Computed values

GaAlO3 in R32 | G0W0@r2SCAN, before the exciton | theoretical band gap by G0W0, before the exciton: 7.06 eV